Simulation summary

r2SCAN meta-GGA run on iron cobalt tin carbide Fe₂CoSnC [Cmmm] finished: partial DOS of Fe 3d states at EF per eV and Fe atom = 0.50, partial DOS of Co 3d states at EF per eV and Co atom = 0.80, partial DOS of Sn 5s states at EF per eV and Sn atom = 0.009, partial DOS of Sn 5p states at EF per eV and Sn atom = 0.087, partial DOS of C 2p states at EF per eV and C atom = 0.11
r2SCAN meta-GGA run on manganese nickel germanide Mn₂Ni₃Ge [R-3m] finished: partial DOS of Mn 3d states at EF per eV and Mn atom = 0.42, partial DOS of Ni 3d states at EF per eV and Ni atom = 0.61, partial DOS of Ge 4s states at EF per eV and Ge atom = 0.032, partial DOS of Ge 4p states at EF per eV and Ge atom = 0.34
r2SCAN meta-GGA run on La₂Pd₂Ga₃ intermetallic [C2/m] finished: partial DOS of La 5d states at EF per eV and La atom = 0.73, partial DOS of La 4f states at EF per eV and La atom = 0.084, partial DOS of Pd 4d states at EF per eV and Pd atom = 0.15, partial DOS of Ga 4s states at EF per eV and Ga atom = 0.042, partial DOS of Ga 4p states at EF per eV and Ga atom = 0.35
r2SCAN meta-GGA run on Pt₃GeSi₂ [P2₁/m] finished: partial DOS of Pt 5d states at EF per eV and Pt atom = 0.18, partial DOS of Ge 4s states at EF per eV and Ge atom = 0.047, partial DOS of Ge 4p states at EF per eV and Ge atom = 0.29, partial DOS of Si 3p states at EF per eV and Si atom = 0.19
r2SCAN meta-GGA run on iron nickel arsenide Fe₂Ni₈As [C2/m] finished: partial DOS of Fe 3d states at EF per eV and Fe atom = 0.57, partial DOS of Ni 3d states at EF per eV and Ni atom = 0.72, partial DOS of As 4s states at EF per eV and As atom = 0.065, partial DOS of As 4p states at EF per eV and As atom = 0.33
r2SCAN meta-GGA run on La₈Au₂In intermetallic [C2/m] finished: partial DOS of La 5d states at EF per eV and La atom = 0.83, partial DOS of La 4f states at EF per eV and La atom = 0.094, partial DOS of Au 5d states at EF per eV and Au atom = 0.073, partial DOS of In 5s states at EF per eV and In atom = 0.022, partial DOS of In 5p states at EF per eV and In atom = 0.38
r2SCAN meta-GGA run on Sr₂Zn₂Al intermetallic [Immm] finished: partial DOS of Sr 4d states at EF per eV and Sr atom = 0.79, partial DOS of Zn 3d states at EF per eV and Zn atom = 0.008, partial DOS of Al 3p states at EF per eV and Al atom = 0.47
r2SCAN meta-GGA run on Cu₂MnSn intermetallic [Fm-3m] finished: partial DOS of Cu 3d states at EF per eV and Cu atom = 0.052, partial DOS of Mn 3d states at EF per eV and Mn atom = 0.37, partial DOS of Sn 5s states at EF per eV and Sn atom = 0.038, partial DOS of Sn 5p states at EF per eV and Sn atom = 0.24
r2SCAN meta-GGA run on La₆CuIn₃ intermetallic [Pnnm] finished: partial DOS of La 5d states at EF per eV and La atom = 0.58, partial DOS of La 4f states at EF per eV and La atom = 0.096, partial DOS of Cu 3d states at EF per eV and Cu atom = 0.040, partial DOS of In 5s states at EF per eV and In atom = 0.015, partial DOS of In 5p states at EF per eV and In atom = 0.49
r2SCAN meta-GGA run on SrRhPt intermetallic [Imma] finished: partial DOS of Sr 4d states at EF per eV and Sr atom = 0.11, partial DOS of Rh 4d states at EF per eV and Rh atom = 0.90, partial DOS of Pt 5d states at EF per eV and Pt atom = 0.38
r2SCAN meta-GGA run on BaCa₂LaPt intermetallic [P4/mmm] finished: partial DOS of Ba 5d states at EF per eV and Ba atom = 1.14, partial DOS of Ca 3d states at EF per eV and Ca atom = 0.38, partial DOS of La 5d states at EF per eV and La atom = 0.80, partial DOS of La 4f states at EF per eV and La atom = 0.098, partial DOS of Pt 5d states at EF per eV and Pt atom = 0.087
r2SCAN meta-GGA run on thorium zinc germanide ThZnGe₂ [I4/mmm] finished: partial DOS of Th 6d states at EF per eV and Th atom = 0.12, partial DOS of Th 5f states at EF per eV and Th atom = 0.10, partial DOS of Zn 3d states at EF per eV and Zn atom = 0.005, partial DOS of Ge 4s states at EF per eV and Ge atom = 0.011, partial DOS of Ge 4p states at EF per eV and Ge atom = 0.11